- BaUO$_2$F$_4$ in P$\bar{1}$, triclinic: r2SCAN calculated density 6.49 g/cm³, decomposition energy (negative if stable) -29 meV per atom, crystal binding energy relative to isolated atoms 5.86 eV per atom
- HgI$_2$ in I$\bar{4}$3m, cubic: r2SCAN calculated density 4.45 g/cm³, crystal binding energy relative to isolated atoms 1.34 eV per atom [lab value: HgI2 (P42/nmc): cohesive energy = 1.31 eV per atom (heats of formation); HgI2 (α, tetragonal, red, P42/nmc): density = 6.36 g/cm³ (293 K)]
- RbZr$_3$C$_2$O$_2$ in P6$_3$/mmc, hexagonal: PBEsol calculated density 6.18 g/cm³, DOS at E$_F$ 0.12 per eV per atom
- tetragonal KAgCuSe2 in I-4m2, #119: r2SCAN calculated density 5.22 g/cm³, decomposition energy (negative if stable) 75 meV per atom, crystal binding energy relative to isolated atoms 3.07 eV per atom, DOS at E$_F$ 0.64 per eV per atom
- thiogallate-type CdAl$_2$Se$_4$: rev-vdW-DF2 calculated density 4.44 g/cm³, decomposition energy (negative if stable) -37 meV per atom [lab value: density = 4.54 g/cm³ (tetragonal, chalcopyrite type, calculated from X-ray cell)]
- Ca$_2$YH$_7$ in P3m1, trigonal: r2SCAN calculated density 2.60 g/cm³, decomposition energy (negative if stable) 26 meV per atom, crystal binding energy relative to isolated atoms 3.13 eV per atom
- LaSeF in P6$_3$/mmc, hexagonal: r²SCAN+D4 calculated density 6.23 g/cm³, decomposition energy (negative if stable) -21 meV per atom
- Cs2AuAs in Cmcm: PBE calculated density 5.77 g/cm³, decomposition energy (negative if stable) -111 meV per atom, crystal binding energy relative to isolated atoms 2.36 eV per atom
- Na3Tl(PO4)2 in C2/m: r2SCAN calculated density 4.52 g/cm³, decomposition energy (negative if stable) -31 meV per atom, crystal binding energy relative to isolated atoms 4.65 eV per atom
- La$_2$BeCO in I4mm, tetragonal: r²SCAN+rVV10 calculated density 6.19 g/cm³, crystal binding energy relative to isolated atoms 5.84 eV per atom, DOS at E$_F$ 0.487 per eV per atom
- TlAuS in Cmcm: r²SCAN+rVV10 calculated density 9.22 g/cm³, decomposition energy (negative if stable) 44 meV per atom, crystal binding energy relative to isolated atoms 3.35 eV per atom
- SrIn$_2$P$_2$ in R$\bar{3}$m, rhombohedral: r2SCAN calculated density 4.76 g/cm³, decomposition energy (negative if stable) -70 meV per atom, crystal binding energy relative to isolated atoms 3.46 eV per atom
- Sc$_2$NCl$_2$ in R$\bar{3}$m, rhombohedral: r²SCAN+rVV10 calculated density 3.41 g/cm³, decomposition energy (negative if stable) -43 meV per atom, crystal binding energy relative to isolated atoms 5.49 eV per atom, DOS at E$_F$ 0.28 per eV per atom
- TiAgGa2 in P-6m2: PBEsol calculated density 7.662 g/cm³, average nearest-neighbour interatomic distance 2.750 Å, cell parameter a 2.909 Å, unit-cell edge length c 8.727 Å, ⟨d⟩ from the Ga site to its 12 NNs 2.831 Å
- Rb$_3$YF$_6$ in I4/mmm, tetragonal: r2SCAN calculated density 3.25 g/cm³, decomposition energy (negative if stable) 103 meV per atom, crystal binding energy relative to isolated atoms 4.62 eV per atom
- EuZr(BO$_3$)$_2$ in P6$_3$/m, hexagonal: r2SCAN calculated density 4.89 g/cm³, decomposition energy (negative if stable) 3 meV per atom, crystal binding energy relative to isolated atoms 6.86 eV per atom
- Na$_5$LiSi$_2$O$_7$ in P1, triclinic: r2SCAN calculated density 2.40 g/cm³, decomposition energy (negative if stable) 39 meV per atom, crystal binding energy relative to isolated atoms 4.81 eV per atom
- ZnBe$_2$N$_2$ in P6$_3$mc, hexagonal: PBEsol calculated density 4.55 g/cm³
- PbMgO$_3$ in R3c, rhombohedral: r2SCAN calculated density 7.70 g/cm³, decomposition energy (negative if stable) -11 meV per atom, crystal binding energy relative to isolated atoms 4.40 eV per atom
- Na$_3$Ca$_2$Ru$_2$Si$_2$ in I4/mmm, tetragonal: r2SCAN calculated density 2.88 g/cm³, decomposition energy (negative if stable) -19 meV per atom, crystal binding energy relative to isolated atoms 3.71 eV per atom, DOS at E$_F$ 0.51 per eV per atom
- Re$_2$Os$_5$B$_4$ in R3m, rhombohedral: PBE calculated density 17.78 g/cm³, crystal binding energy relative to isolated atoms 7.70 eV per atom, DOS at E$_F$ 0.42 per eV per atom
- BeGaAsTe in R3m: r2SCAN calculated density 5.14 g/cm³, decomposition energy (negative if stable) 14 meV per atom, crystal binding energy relative to isolated atoms 3.39 eV per atom
- ZnCP$_2$ in I$\bar{4}$2d, tetragonal: r²SCAN+rVV10 calculated density 4.13 g/cm³, decomposition energy (negative if stable) 431 meV per atom, crystal binding energy relative to isolated atoms 3.92 eV per atom
- BaMn2P2 in I4/mmm: r²SCAN+rVV10 calculated density 4.91 g/cm³, decomposition energy (negative if stable) -209 meV per atom, crystal binding energy relative to isolated atoms 4.31 eV per atom